Compound  Method  Remark  Result
Ge22Se78 glass  r2SCAN with HSE06's shift  a learned potential made the glass; this method failed a lab check: Tauc gap, between like materials  calculated Tauc optical gap 1.781 eV
Al0.94Nb0.06O1.56 glass  r2SCAN with HSE06's shift  a learned potential made the glass  calculated Tauc optical gap 4.437 eV; n(633 nm) 1.718
amorphous Sb29Ge11Se60  r2SCAN with HSE06's shift  a learned potential made the glass; this method failed a lab check: Tauc gap, between like materials  calculated Tauc optical gap 1.34 eV
Si39Te61 glass  r2SCAN with HSE06's shift  a learned potential made the glass; this method failed a lab check: Tauc gap, between like materials  calculated Tauc optical gap 1.134 eV
Al0.78Ca0.14Sr0.08OxNy glass (N/(N+O) = 0.37)  r2SCAN with HSE06's shift  a learned potential made the glass  calculated Tauc optical gap 4.208 eV; n(633 nm) 1.854
As40S35Te25 glass  r2SCAN with HSE06's shift  a learned potential made the glass; this method failed a lab check: Tauc gap, between like materials  calculated Tauc optical gap 1.138 eV